Simulation summary

Crystal, Symmetry, Method, Result
SiC, P6_3/mmc, revPBE, unit cell volume (4 atoms) 34.58 Å³
SnGeSi, P3m1, optB88-vdW, unit cell volume 161.0 Å³; number of formula units Z 2; volume per atom 26.83 Å³
CdZn4SSe4, R3m, PET-OMAD-S (machine-learned potential), unit cell volume (hexagonal axes) 683.7 Å³; number of formula units Z 3
ZnAl2SiO6, P4/mmm, SevenNet-0 (machine-learned potential), unit cell volume (Z = 1) 97.33 Å³
Ba8SnGe2, C2/m, r2SCAN meta-GGA, unit cell volume 972.8 Å³; number of atoms in the cell 22
orthorhombic perovskite ScAlO3, -, LAK, unit cell volume 188.4 Å³; number of formula units Z 4; volume per atom 9.420 Å³
CuCl, Fm-3m, PBE+U, unit cell volume 136.3 Å³; number of formula units Z 4; volume per atom 17.04 Å³
Mg3Cu2In2, R-3m, BEEF-vdW, "unit cell volume (hexagonal axes, Z = 3) 422.1 Å³"